Be2MgAs2 (space group P-3m1, trigonal) was studied in HSE, where its computed Eg equals 0.96 eV.
InCd2AgS4 (space group I-42m, tetragonal) was studied in r²SCAN+rVV10, where its heat of formation equals -0.67 eV atom⁻¹.
Within r²SCAN, SnCuSb (space group F-43m, cubic) is found to have a G_VRH of 14.48 GPa, a modulus of elasticity (Hill average) of 40.65 GPa, a C11 of 122.7 GPa, a C12 of 44.41 GPa, a C44 of 6.32 GPa and a polycrystalline Poisson's ratio ν (Hill average) of 0.404.
InAu3Ba3 (space group C2/m, monoclinic) was studied in r²SCAN, where its 5p orbital population per In atom (occupied states) equals 2.5 and its centre of gravity of the occupied In 5p states with respect to the Fermi energy equals -2.22 eV.
TiMnSb (space group Pnma) was studied in r²SCAN, where its magnitude of CQ(Mn) equals 15.5 MHz, its highest-frequency Mn NQR line equals 4.33 MHz, its EFG tensor eigenvalue Vzz for Sb equals 6.68 ×10²¹ V/m², its quadrupole asymmetry parameter for antimony equals 0.27, its magnitude of CQ(Sb) equals 87.7 MHz and its highest-frequency Sb NQR line equals 25.9 MHz.
Ga2Fe2YB (space group P4/mmm, tetragonal) was studied in r²SCAN, where its ρ × λ (worst axis) equals 39.2 ×10⁻¹⁶ Ω m².
Within r²SCAN with HSE06 band edges, Cl on O's site in BiB3O6 (space group Pca21) (site 4a at 0.21 0.31 0.54, in the growth that favours it most) (remark: further charges may be stable) is found to have a defect formation energy of the +1 charge state for EF at the valence band edge of -0.15 eV and a defect formation energy of the 0 charge state for EF at the valence band edge of 4.33 eV.
Within r²SCAN, Ti6CoAl2 (space group P-62m) is found to have a magnitude of CQ(Al) of 10.1 MHz and a highest-frequency Al NQR line of 3.02 MHz.